Calculated properties

Calculations on OsAlP [Aea2] with HSE06 with spin-orbit coupling yield an excess of the least direct gap over the band gap with spin-orbit coupling in HSE06 of 0.25 eV. Calculations on Sc2FeGeSi [C2/m] with r2SCAN yield a volume of 16.8 Å³/atom. Calculations on CsScP₂Se₇ [C2] with r²SCAN+rVV10 yield a field gradient Vzz (Cs) of 5.64 ×10²¹ V/m², a field gradient's asymmetry (Cs) of 0.67, a quadrupole coupling size (Cs) of 0.468 MHz, a highest NQR line (Cs) of 0.095 MHz, a field gradient Vzz (Sc) of -1.16 ×10²¹ V/m² and a field gradient's asymmetry (Sc) of 0.65. With r²SCAN+U+rVV10, we obtain for Tl₂InVBr₆ [P1̄] a mean Bader basin volume (Tl) of 34.0 Å³, a mean Bader basin volume (In) of 28.9 Å³, a mean Bader basin volume (V) of 10.3 Å³ and a mean Bader basin volume (Br) of 35.4 Å³. Calculations on BaNb₂O₆ [P4/m] with r²SCAN+SOC yield a valence spin splitting of 0.00 meV, a valence spin splitting coefficient α of 0.00 eV Å, a conduction spin splitting of 0.00 meV and a conduction spin splitting coefficient α of 0.00 eV Å. With HSE06, we obtain for K₄BeP₂ [R3̄m] a calculated band gap of 1.80 eV. Calculations on GaAl₄AsSb₄ (112̄0) [R3m] (6.4 Å film) with PBEsol (remark: doubtful) yield a work function of 4.95 eV. With HSE06, we obtain for VS [Cmcm] a calculated band gap of 2.67 eV. Calculations on the F_O–Y_Ge center in alpha-quartz GeO₂ with PBE0 (remark: the host may rearrange around F_O–Y_Ge(+2)) yield a transition level above valence band (+2/+1) of 0.99 eV. Calculations on β-Ge₃N₄ (+1.2% shear strain between [1-100] and [11-20]) with CAM-B3LYP yield a calculated smallest direct gap of 6.966 eV. With r2SCAN, we obtain for CsMgScF₆ [Imma] an energy above hull of 0.0 meV/atom, a cohesive energy of 5.19 eV/atom and a density of 3.57 g/cm³. Calculations on Ba on Pt's site in Ba2PtZrO6 [Fm-3m] with HSE06 (remark: further charges may be stable) yield a transition level above valence band (-1/-2) of 0.97 eV and a transition level below conduction band (-1/-2) of 2.34 eV. With r²SCAN+rVV10, we obtain for RbMnP [P4/nmm] a field gradient Vzz (Rb) of 0.118 ×10²¹ V/m², a field gradient's asymmetry (Rb) of 0.00, a quadrupole coupling size (Rb) of 0.380 MHz, a highest NQR line (Rb) of 0.190 MHz, a field gradient Vzz (Mn) of 2.99 ×10²¹ V/m² and a field gradient's asymmetry (Mn) of 0.00. Calculations on SrZnCr₂O₈ [R3̄] with r2SCAN yield an electron effective mass of 5.40 m_e. Calculations on I substituting for Te (next to 1 As and 2 Sb) in SbAsTe3 [Pnma] (1 in 24) with rVV10 yield a calculated gap between filled and empty levels of 0.000 eV. With HSE06, we obtain for F_Te in LiAlTe₂ [I4̄2d] (remark: further charges may be stable) a transition level above valence band (+1/-1) of 1.78 eV and a transition level below conduction band (+1/-1) of 1.31 eV. Calculations on Nb₃SeI₆Br [P3m1] with r²SCAN+rVV10 yield a mean Bader charge (Nb) of 1.33 e, a mean Bader charge (Se) of -0.76 e, a mean Bader charge (I) of -0.43 e and a mean Bader charge (Br) of -0.63 e. With r²SCAN shifted to the HSE06 gap, we obtain for SrMnN2 [Cmce] a calculated onset above band gap of 0.32 eV, an onset of direct absorption at 10 per μm of 1.20 eV, a direct absorption at 589 nm of 26 per μm and an efficiency of an ideal solar cell 0.5 μm thick by direct absorption of 21.5 %. Calculations on LiOsF₆ [R3̄] with r2SCAN yield a largest spin moment within a sphere of 1.41 μB. With r2SCAN, we obtain for Ti₃Tc₂In [P4/mmm] a density of 7.75 g/cm³, an energy above competing phases of -23 meV/atom, a cohesive energy of 5.35 eV/atom and a states at Fermi level of 0.54 per eV per atom. Calculations on K migration by the interstitial mechanism in GaSb (zinc-blende, charge +1) with RPA+ on HSE06's orbitals yield a migration barrier (in all three dimensions) of 1.48 eV. Calculations on Y₃Pd₇Au₂ [R3̄m] with r2SCAN yield a colour CIELAB (L*) of 81, a colour CIELAB (a*) of 1, a colour CIELAB (b*) of 0.00 and a colour CIELAB (C*) of 1. With r2SCAN, we obtain for Sc11Ru4 [Fm-3m] a plasma frequency of 1.62 eV, a rms Fermi velocity of 2.29 ×10⁵ m/s and a resistivity times mean free path of 46.8 ×10⁻¹⁶ Ω m². Calculations on Pd_Si in Ag₂SiSe₃ [Cmc2₁] with the study of a defect (r²SCAN+rVV10, against HSE06's band edges) yield a defect's formation energy in mid-gap, under the growth that favours it of 1.10 eV.